Calculated properties

crystal & symmetry & theory & remark & result \\
\hline
Au8CoCu & Cmmm & PBEsol & not the ground state & volume of the conventional unit cell (20 atoms) 316.8 Å³ \\
B4Co2Mo & Immm & PBEsol & - & cell volume V (Z = 2) 112.5 Å³ \\
gadolinium oxyfluoride (GdOF) & R-3m & PBEsol & - & unit cell volume (hexagonal axes) 244.3 Å³; number of formula units Z 6 \\
Mn2O4Y & C2/c & PBE & not the ground state & cell volume (28 atoms) 368.7 Å³; volume per atom 13.17 Å³ \\
MnO4Sc2 & Fd-3m & r²SCAN+U & - & unit cell volume 691.6 Å³; number of formula units Z 8; volume per atom 12.35 Å³ \\
B6Mg4O12Te & I-43m & r2SCAN & - & cell volume V (Z = 2) 475.6 Å³ \\
Au2Ga2Sr & P4/nmm & r2SCAN & - & unit cell volume 213.7 Å³; number of atoms in the cell 10 \\
Fe2RuPt8 & C2/m & r2SCAN & - & volume of the conventional unit cell (22 atoms) 325.8 Å³ \\
BaCaPdO3 & C2/c & vdW-DF-cx & - & unit-cell volume 368.8 Å³; number of atoms in the cell 24 \\
Sc2Ga3BN6 & Cm & PET-OMat-S (machine-learned potential) & - & volume of the unit cell 274.5 Å³; number of formula units Z 2 \\
AlIn2N5Sc2 & C2/m & r2SCAN & - & conventional cell volume 226.2 Å³; number of formula units Z 2 \\
AlSnSr & Imm2 & r2SCAN & - & unit cell volume 345.7 Å³; number of atoms in the cell 12 \\
chalcopyrite AlGaP2 & - & LDA & - & unit cell volume 321.4 Å³; number of atoms in the cell 16 \\
MnSnSr & P4/nmm & r2SCAN & - & volume of the unit cell 168.4 Å³; number of formula units Z 2; volume per atom 28.06 Å³ \\
AuBaTe3Y & Cmcm & r²SCAN+rVV10 & - & conventional cell volume 758.6 Å³; number of atoms in the cell 24 \\
K2NaP & F-43m & r2SCAN & - & conventional cell volume 429.3 Å³; number of formula units Z 4 \\